Q: What does DFT-r2SCAN give for Hf2Ta3C5 (space group I4/mmm)?
A: The cell volume V (Z = 2) is 231.6 Å³.

Q: What does LAK give for omega-phase Ti?
A: The cell volume V (3 atoms) is 53.68 Å³ and the volume per atom is 17.89 Å³.

Task: estimate the WC result for Ni2CuAg5Al2 (space group Pm).
Answer: cell volume V (10 atoms) 149.7 Å³

Q: What does DFT-PBE give for Li2Ta3Ir2Al (space group I-42d)?
A: The cell volume V (32 atoms) is 490.9 Å³.

Q: What does DFT-PBEsol give for Ti2HfCN2 (space group I4/mmm)?
A: The cell volume V (Z = 2) is 124.3 Å³.

Q: What does SevenNet-l3i5 (machine-learned potential) give for PtPdSi (space group P-62m)?
A: The cell volume V (9 atoms) is 132.7 Å³.

Q: What does DFT-r2SCAN give for LaYGe2 (space group Pmc21)?
A: The cell volume V (8 atoms) is 199.8 Å³ and the volume per atom is 24.98 Å³.

Q: What does PET-OMat-S (machine-learned potential) give for SbP (space group C2/m)?
A: The cell volume V is 227.6 Å³ and the number of formula units Z is 4.

Task: estimate the DFT (LDA) result for Sn (space group Cmcm).
Answer: cell volume V (24 atoms) 853.3 Å³

Task: estimate the GFN1-xTB (tight binding) result for WSi3C4 (space group Amm2).
Answer: cell volume V (16 atoms) 191.2 Å³

Q: What does r²SCAN+rVV10 give for BiSb (space group C2/m)?
A: The cell volume V is 268.5 Å³ and the number of atoms in the cell is 8.

Task: estimate the DFT-r2SCAN result for ordered Hg0.2Zn0.8Te (space group R3m).
Answer: cell volume V (hexagonal axes) 896.2 Å³, number of atoms in the cell 30 and volume per atom 29.87 Å³